Calculated properties

* Sc3CoIn2 (P4/mmm): HSE magnetic moment 0.67 μB/formula unit
* thallium magnesium trifluoride (P63/mmc, hexagonal): r2SCAN+rVV10 magnetic moment 0.00 μB per formula unit
* NaMgPb (P4/nmm): r²SCAN total magnetization 0.00 μB per formula unit
* FeCo3Al2 (P4/mmm): r²SCAN total spin moment 5.18 μB per formula unit
* Bi1 Mo6 O72 Y35 (P1, triclinic): r²SCAN net moment 0.00 μB/formula unit
* CsCl-type MnPd: GGA-PBEsol (remark: not the ground state) net magnetic moment 4.37 μB/formula unit
* alpha-TiCl3 (R-3): r2SCAN+rVV10 total magnetization 1.0 μB per formula unit
* Cu3 K1 S2 (C2/m, monoclinic): GGA-PBE net magnetisation per formula unit 0.00 μ_B